Simulation summary

| crystal | symmetry | system | method | remark | result |
|---|---|---|---|---|---|
| Gd2HfO5 | Cmcm, #63 | at T = 600 K | r2SCAN | - | ω at 50% κ_ph accumulation 55 cm⁻¹; ω at 90% κ_ph accumulation 181 cm⁻¹ |
| Ta2GaC | R3m | - | SevenNet-0 (machine-learned potential) | - | elastic constant C44 54.05 GPa; Poisson's ratio from the Hill-averaged bulk and shear moduli 0.365 |
| Li2NiSn | F-43m, #216 | (110) slab, spin-restricted | r2SCAN | - | E_vac − E_F 3.9 eV |
| Fm-3m Na2S(110) covered by Fm-3m Mg2Si(110), lattice match 3 | - | - | r²SCAN+rVV10 | - | work per unit area to separate the interface into two free surfaces 1.26 J m-2; minimum distance across the interface d_min 2.71 angstrom; interface dipole 1.99 eV |
| AuFePt2 | P4/mmm, #123 | - | r2SCAN | - | m(Fe) 3.43 μB; m(Pt) 0.37 μB |
| Au3Ir | Pm-3m, #221 | - | WC | - | mean Fermi speed 3.791 10⁵ m/s |
| RbIF6 | R-3m | - | PBEsol | - | K_0 15 GPa |
| AsLa4Te3 | Cmmm, #65 | - | r²SCAN+rVV10 | - | EFG tensor eigenvalue V_zz for As 0.57 ×10²¹ V/m²; EFG asymmetry parameter η at the As site 0.79; magnitude of C_Q(As) 4.27 MHz; highest nuclear quadrupole resonance frequency of arsenic 2.34 MHz |
| CaIn2NaS4 | Imma, #74 | - | r2SCAN | - | calculated E_gap 0.0 eV |
| YPd6Au6 | Immm | - | r2SCAN | - | first-neighbor distance r(Pd–Pd) 2.69 angstrom; closest Pd–Au contact distance 2.72 angstrom; closest Y–Au contact distance 3.00 angstrom |
| Cd5F5H6O7Tl | Pm, #6 | (10-1) slab | r²SCAN+rVV10 | - | surface energy σ 0.7 J m-2 |
| Cs3FH2 | Immm, #71 | (001) slab, 6.5 Å thick film | HSE06+BSE | - | binding energy E_b of the lowest-energy direct exciton 1.492 eV; optical gap (lowest bright exciton) 1.566 eV |
| P-4m2 AlInP2(100) [zincblende (110)] covered by Pnma SrY2O4(001) | - | - | r²SCAN+rVV10 | - | work per unit area to separate the interface into two free surfaces 1.10 J m-2; minimum distance across the interface d_min 1.76 angstrom; interface dipole -1.51 eV |
| Bi2Ge2S5 | P-3m1 | electrons | HSE06+SOC | - | highest power factor normalised by the relaxation time at 300 K with a Seebeck coefficient of magnitude no less than 100 microvolts per K 2.3 ×10¹⁰ W/(m K² s); highest power factor normalised by the relaxation time at 600 K with a Seebeck coefficient of magnitude no less than 100 microvolts per K 7.1 ×10¹⁰ W/(m K² s); highest power factor normalised by the relaxation time at 900 K with a Seebeck coefficient of magnitude no less than 100 microvolts per K 14 ×10¹⁰ W/(m K² s) |
| FeP2O7 | Cc | - | r²SCAN+U shifted to the HSE06 gap | - | calculated offset of the absorption onset above the band gap 0.04 eV; direct absorption onset at α = 10 μm⁻¹ 2.26 eV; α at 589 nm (direct transitions only) 0.00 per μm; ideal solar cell efficiency for a 0.5 μm thick absorber with direct absorption only 18.2 % |
| IrRhY | Imma, #74 | (101) slab, top layer a half layer of Y, then Rh2Ir | r2SCAN | - | E_vac − E_F 3.0 eV |
| MoS2Se2W | P1, #1 | - | GFN1-xTB (tight binding) | doubtful: it relaxed to a cell whose proportions differ from the given one's by over 8% | CBM effective mass 1.03 m₀ |
| I-type Ir2Si2Yb | - | - | r2SCAN | - | Drude plasma energy ħΩ_p 3.96 eV; rms band velocity at the Fermi level 3.92 ×10⁵ m/s; electrical resistivity times electron MFP 15.6 ×10⁻¹⁶ Ω m²; minimum plasma frequency 3.57 eV; largest principal plasma frequency 4.64 eV; resistivity scaling figure of merit ρλ for the best axis 11.6 ×10⁻¹⁶ Ω m² |
| O4Pd2Y | I41/a, #88 | - | r2SCAN | - | elastic constant C11 245 GPa; elastic constant C12 131 GPa; elastic constant C13 126 GPa; elastic constant C33 340 GPa; elastic constant C44 68.6 GPa; elastic constant C66 72.6 GPa |
| C28H20CuN6O8S2 | P-1 | - | r²SCAN+rVV10 | - | magnitude of C_Q(S) 31.5 MHz; highest nuclear quadrupole resonance frequency of sulfur 18.2 MHz |
| CaAlH5 | P21/c | at 600 K | r2SCAN | - | lattice thermal conductivity along the a axis 2.8 W/(m·K); κ_L along b 2.7 W/(m·K); lattice thermal conductivity κ_l in the c direction 3.2 W/(m·K) |
| Al4Ir3Pd | P4/mmm, #123 | - | r2SCAN | - | magnitude of C_Q(Al) 1.91 MHz; highest nuclear quadrupole resonance frequency of aluminum 0.511 MHz |
| Co2Fe2NiPt | P6mm, #183 | (1+1) SL | PBEsol | - | formation energy from the elements 0.0 eV atom⁻¹ |
| Ga5Rh4Ru | P4/mmm, #123 | - | r2SCAN | - | EFG tensor eigenvalue V_zz for Ru 4.01 ×10²¹ V/m²; EFG asymmetry parameter η at the Ru site 0.00; magnitude of C_Q(Ru) 44.6 MHz; highest nuclear quadrupole resonance frequency of ruthenium 13.4 MHz |